We ran r2SCAN+rVV10 on K₅Te₃ in I4/m and found that its lattice vibrational entropy at 50 K is 74.4 J/(mol K), its lattice vibrational entropy at 100 K is 176.0 J/(mol K), its lattice vibrational entropy at 200 K is 303.2 J/(mol K), its lattice vibrational entropy at 298 K is 380.0 J/(mol K), its lattice vibrational entropy at 600 K is 518.4 J/(mol K) and its lattice vibrational entropy at 1000 K is 620.0 J/(mol K). When O₄SeSr in P2₁/c is calculated with r2SCAN, the lattice vibrational entropy at 50 K is 13.2 J/(mol K), the lattice vibrational entropy at 100 K is 43.8 J/(mol K), the lattice vibrational entropy at 200 K is 97.2 J/(mol K), the lattice vibrational entropy at 298 K is 138.0 J/(mol K), the lattice vibrational entropy at 600 K is 225.6 J/(mol K) and the lattice vibrational entropy at 1000 K is 297.6 J/(mol K). When CdN₃O₆Tl in R3 is calculated with r2SCAN, the lattice vibrational entropy at 50 K is 53 J/(mol K), the lattice vibrational entropy at 100 K is 125 J/(mol K), the lattice vibrational entropy at 200 K is 234 J/(mol K), the lattice vibrational entropy at 298 K is 308 J/(mol K), the lattice vibrational entropy at 600 K is 460 J/(mol K) and the lattice vibrational entropy at 1000 K is 586 J/(mol K). When Cl₂Nd₂O₇Ta₂ in C2/m is calculated with r2SCAN, the lattice vibrational entropy at 50 K is 20 J/(mol K), the lattice vibrational entropy at 100 K is 77 J/(mol K), the lattice vibrational entropy at 200 K is 195 J/(mol K), the lattice vibrational entropy at 298 K is 291 J/(mol K), the lattice vibrational entropy at 600 K is 491 J/(mol K) and the lattice vibrational entropy at 1000 K is 651 J/(mol K). We ran r2SCAN+U on BaFe₂O₄ in Cmc2₁ and found that its lattice vibrational entropy at 50 K is 16.1 J/(mol K), its lattice vibrational entropy at 100 K is 51.1 J/(mol K), its lattice vibrational entropy at 200 K is 115.5 J/(mol K), its lattice vibrational entropy at 298 K is 165.9 J/(mol K), its lattice vibrational entropy at 600 K is 273.0 J/(mol K) and its lattice vibrational entropy at 1000 K is 358.4 J/(mol K). We ran r2SCAN+U on AgNi2TeO6 in P1 and found that its lattice vibrational entropy at 50 K is 12 J/(mol K), its lattice vibrational entropy at 100 K is 47 J/(mol K), its lattice vibrational entropy at 200 K is 127 J/(mol K), its lattice vibrational entropy at 298 K is 198 J/(mol K), its lattice vibrational entropy at 600 K is 349 J/(mol K) and its lattice vibrational entropy at 1000 K is 471 J/(mol K). We ran r2SCAN+rVV10 on AsBa₂BiSn in P2₁/m and found that its lattice vibrational entropy at 50 K is 60.5 J/(mol K), its lattice vibrational entropy at 100 K is 124.0 J/(mol K), its lattice vibrational entropy at 200 K is 203.0 J/(mol K), its lattice vibrational entropy at 298 K is 251.0 J/(mol K), its lattice vibrational entropy at 600 K is 337.5 J/(mol K) and its lattice vibrational entropy at 1000 K is 401.0 J/(mol K). We ran r2SCAN+U on tetragonal Cr₂CuO₄ in I4₁/amd and found that its lattice vibrational entropy at 50 K is 6.3 J/(mol K), its lattice vibrational entropy at 100 K is 24.5 J/(mol K), its lattice vibrational entropy at 200 K is 70.7 J/(mol K), its lattice vibrational entropy at 298 K is 115.5 J/(mol K), its lattice vibrational entropy at 600 K is 218.4 J/(mol K) and its lattice vibrational entropy at 1000 K is 303.1 J/(mol K). In the lab, it shows a standard entropy of 130.5 J/(mol K) (tetragonal, 298 K). We ran r2SCAN on O₉P₂Th₂ in Cmce and found that its lattice vibrational entropy at 50 K is 25 J/(mol K), its lattice vibrational entropy at 100 K is 81 J/(mol K), its lattice vibrational entropy at 200 K is 183 J/(mol K), its lattice vibrational entropy at 298 K is 265 J/(mol K), its lattice vibrational entropy at 600 K is 445 J/(mol K) and its lattice vibrational entropy at 1000 K is 597 J/(mol K). We ran r2SCAN on Mo₂NdO₈Tl in P4/nnc and found that its lattice vibrational entropy at 50 K is 46 J/(mol K), its lattice vibrational entropy at 100 K is 112 J/(mol K), its lattice vibrational entropy at 200 K is 224 J/(mol K), its lattice vibrational entropy at 298 K is 310 J/(mol K), its lattice vibrational entropy at 600 K is 487 J/(mol K) and its lattice vibrational entropy at 1000 K is 632 J/(mol K). When Ag₂S₄SiZn in Pmn2₁ is calculated with r2SCAN, the lattice vibrational entropy at 50 K is 44.8 J/(mol K), the lattice vibrational entropy at 100 K is 102.4 J/(mol K), the lattice vibrational entropy at 200 K is 195.2 J/(mol K), the lattice vibrational entropy at 298 K is 262.4 J/(mol K), the lattice vibrational entropy at 600 K is 392.8 J/(mol K) and the lattice vibrational entropy at 1000 K is 492.8 J/(mol K). When Ca6Sn2NH in Fm-3m is calculated with r2SCAN, the lattice vibrational entropy at 50 K is 33 J/(mol K), the lattice vibrational entropy at 100 K is 106 J/(mol K), the lattice vibrational entropy at 200 K is 223 J/(mol K), the lattice vibrational entropy at 298 K is 305 J/(mol K), the lattice vibrational entropy at 600 K is 466 J/(mol K) and the lattice vibrational entropy at 1000 K is 590 J/(mol K). When C₂₀H₂₀CoN₂O₈ in P1̄ is calculated with r2SCAN+rVV10, the lattice vibrational entropy at 50 K is 51 J/(mol K), the lattice vibrational entropy at 100 K is 143 J/(mol K), the lattice vibrational entropy at 200 K is 321 J/(mol K), the lattice vibrational entropy at 298 K is 484 J/(mol K), the lattice vibrational entropy at 600 K is 933 J/(mol K) and the lattice vibrational entropy at 1000 K is 1392 J/(mol K). When CrO₈Sr₄Ta in Cmmm is calculated with r2SCAN+U, the lattice vibrational entropy at 50 K is 24 J/(mol K), the lattice vibrational entropy at 100 K is 90 J/(mol K), the lattice vibrational entropy at 200 K is 223 J/(mol K), the lattice vibrational entropy at 298 K is 328 J/(mol K), the lattice vibrational entropy at 600 K is 545 J/(mol K) and the lattice vibrational entropy at 1000 K is 717 J/(mol K). We ran r2SCAN+rVV10 on As₂Ba₂Ca₂O in I4/mmm and found that its lattice vibrational entropy at 50 K is 31.5 J/(mol K), its lattice vibrational entropy at 100 K is 93.8 J/(mol K), its lattice vibrational entropy at 200 K is 189.0 J/(mol K), its lattice vibrational entropy at 298 K is 252.0 J/(mol K), its lattice vibrational entropy at 600 K is 370.3 J/(mol K) and its lattice vibrational entropy at 1000 K is 458.5 J/(mol K). We ran r2SCAN+rVV10 on nevskite (BiSe) in P3̄m1 and found that its lattice vibrational entropy at 50 K is 19.8 J/(mol K), its lattice vibrational entropy at 100 K is 44.6 J/(mol K), its lattice vibrational entropy at 200 K is 76.0 J/(mol K), its lattice vibrational entropy at 298 K is 95.4 J/(mol K), its lattice vibrational entropy at 600 K is 129.8 J/(mol K) and its lattice vibrational entropy at 1000 K is 155.2 J/(mol K). In the lab, BiSe (P-3m1) shows a standard entropy of 101.2 J/(mol K) (298.15 K, heat capacity integration). When O₇Se₂Tb₂ in P4₂/ncm is calculated with r2SCAN, the lattice vibrational entropy at 50 K is 18 J/(mol K), the lattice vibrational entropy at 100 K is 65 J/(mol K), the lattice vibrational entropy at 200 K is 158 J/(mol K), the lattice vibrational entropy at 298 K is 235 J/(mol K), the lattice vibrational entropy at 600 K is 400 J/(mol K) and the lattice vibrational entropy at 1000 K is 535 J/(mol K). We ran r2SCAN on F₆LiTl₃ in Fm3̄m and found that its lattice vibrational entropy at 50 K is 75 J/(mol K), its lattice vibrational entropy at 100 K is 165 J/(mol K), its lattice vibrational entropy at 200 K is 294 J/(mol K), its lattice vibrational entropy at 298 K is 383 J/(mol K), its lattice vibrational entropy at 600 K is 549 J/(mol K) and its lattice vibrational entropy at 1000 K is 675 J/(mol K). When GaSnMoO6 in P42nm is calculated with r2SCAN+U, the lattice vibrational entropy at 50 K is 5.4 J/(mol K), the lattice vibrational entropy at 100 K is 29.7 J/(mol K), the lattice vibrational entropy at 200 K is 92.7 J/(mol K), the lattice vibrational entropy at 298 K is 151.2 J/(mol K), the lattice vibrational entropy at 600 K is 282.6 J/(mol K) and the lattice vibrational entropy at 1000 K is 391.5 J/(mol K). We ran r2SCAN+rVV10 on S₄TiZr in C2/m and found that its lattice vibrational entropy at 50 K is 15.6 J/(mol K), its lattice vibrational entropy at 100 K is 48.6 J/(mol K), its lattice vibrational entropy at 200 K is 115.2 J/(mol K), its lattice vibrational entropy at 298 K is 166.2 J/(mol K), its lattice vibrational entropy at 600 K is 264.6 J/(mol K) and its lattice vibrational entropy at 1000 K is 339.6 J/(mol K). When F₆IrMg in P312 is calculated with r2SCAN, the lattice vibrational entropy at 50 K is 12.8 J/(mol K), the lattice vibrational entropy at 100 K is 46.4 J/(mol K), the lattice vibrational entropy at 200 K is 119.2 J/(mol K), the lattice vibrational entropy at 298 K is 179.2 J/(mol K), the lattice vibrational entropy at 600 K is 303.2 J/(mol K) and the lattice vibrational entropy at 1000 K is 402.4 J/(mol K). When Al5C3N in P63/mmc is calculated with r2SCAN, the lattice vibrational entropy at 50 K is 1.8 J/(mol K), the lattice vibrational entropy at 100 K is 15.3 J/(mol K), the lattice vibrational entropy at 200 K is 61.2 J/(mol K), the lattice vibrational entropy at 298 K is 110.7 J/(mol K), the lattice vibrational entropy at 600 K is 233.1 J/(mol K) and the lattice vibrational entropy at 1000 K is 338.4 J/(mol K). We ran r2SCAN on BaLa2Ta2N6 in I4/mmm and found that its lattice vibrational entropy at 50 K is 28 J/(mol K), its lattice vibrational entropy at 100 K is 89 J/(mol K), its lattice vibrational entropy at 200 K is 197 J/(mol K), its lattice vibrational entropy at 298 K is 279 J/(mol K), its lattice vibrational entropy at 600 K is 450 J/(mol K) and its lattice vibrational entropy at 1000 K is 584 J/(mol K). We ran r2SCAN+rVV10 on Ba₂CaTe₃ in P3̄m1 and found that its lattice vibrational entropy at 50 K is 51.0 J/(mol K), its lattice vibrational entropy at 100 K is 126.6 J/(mol K), its lattice vibrational entropy at 200 K is 220.8 J/(mol K), its lattice vibrational entropy at 298 K is 279.0 J/(mol K), its lattice vibrational entropy at 600 K is 382.8 J/(mol K) and its lattice vibrational entropy at 1000 K is 459.0 J/(mol K). When stannite-type CoCu₂S₄Sn is calculated with r2SCAN, the lattice vibrational entropy at 50 K is 28.0 J/(mol K), the lattice vibrational entropy at 100 K is 82.4 J/(mol K), the lattice vibrational entropy at 200 K is 177.6 J/(mol K), the lattice vibrational entropy at 298 K is 246.4 J/(mol K), the lattice vibrational entropy at 600 K is 378.4 J/(mol K) and the lattice vibrational entropy at 1000 K is 479.2 J/(mol K). We ran r2SCAN on MgPPd₅ in P4/mmm and found that its lattice vibrational entropy at 50 K is 21.0 J/(mol K), its lattice vibrational entropy at 100 K is 74.2 J/(mol K), its lattice vibrational entropy at 200 K is 165.2 J/(mol K), its lattice vibrational entropy at 298 K is 228.2 J/(mol K), its lattice vibrational entropy at 600 K is 345.8 J/(mol K) and its lattice vibrational entropy at 1000 K is 434.0 J/(mol K). We ran r2SCAN on Cl₅GdNa₂ in Pnma and found that its lattice vibrational entropy at 50 K is 46.4 J/(mol K), its lattice vibrational entropy at 100 K is 124.0 J/(mol K), its lattice vibrational entropy at 200 K is 239.2 J/(mol K), its lattice vibrational entropy at 298 K is 313.6 J/(mol K), its lattice vibrational entropy at 600 K is 450.4 J/(mol K) and its lattice vibrational entropy at 1000 K is 551.2 J/(mol K). When NaCl-type BiTm is calculated with r2SCAN+rVV10, the lattice vibrational entropy at 50 K is 17.8 J/(mol K), the lattice vibrational entropy at 100 K is 43.4 J/(mol K), the lattice vibrational entropy at 200 K is 75.2 J/(mol K), the lattice vibrational entropy at 298 K is 94.6 J/(mol K), the lattice vibrational entropy at 600 K is 129.2 J/(mol K) and the lattice vibrational entropy at 1000 K is 154.6 J/(mol K). When CuIn₅S₈ thiospinel is calculated with r2SCAN, the lattice vibrational entropy at 50 K is 53 J/(mol K), the lattice vibrational entropy at 100 K is 154 J/(mol K), the lattice vibrational entropy at 200 K is 326 J/(mol K), the lattice vibrational entropy at 298 K is 449 J/(mol K), the lattice vibrational entropy at 600 K is 683 J/(mol K) and the lattice vibrational entropy at 1000 K is 860 J/(mol K). We ran r2SCAN on durangite (AlAsFNaO₄) and found that its lattice vibrational entropy at 50 K is 5.6 J/(mol K), its lattice vibrational entropy at 100 K is 27.2 J/(mol K), its lattice vibrational entropy at 200 K is 83.2 J/(mol K), its lattice vibrational entropy at 298 K is 134.4 J/(mol K), its lattice vibrational entropy at 600 K is 248.8 J/(mol K) and its lattice vibrational entropy at 1000 K is 344.8 J/(mol K). When Cd₂SSe in P3m1 is calculated with r2SCAN+rVV10, the lattice vibrational entropy at 50 K is 30.8 J/(mol K), the lattice vibrational entropy at 100 K is 67.6 J/(mol K), the lattice vibrational entropy at 200 K is 122.8 J/(mol K), the lattice vibrational entropy at 298 K is 159.2 J/(mol K), the lattice vibrational entropy at 600 K is 226.8 J/(mol K) and the lattice vibrational entropy at 1000 K is 277.6 J/(mol K). We ran r2SCAN+U on CaLaNiFeO6 in Pc and found that its lattice vibrational entropy at 50 K is 10 J/(mol K), its lattice vibrational entropy at 100 K is 45 J/(mol K), its lattice vibrational entropy at 200 K is 130 J/(mol K), its lattice vibrational entropy at 298 K is 204 J/(mol K), its lattice vibrational entropy at 600 K is 359 J/(mol K) and its lattice vibrational entropy at 1000 K is 482 J/(mol K).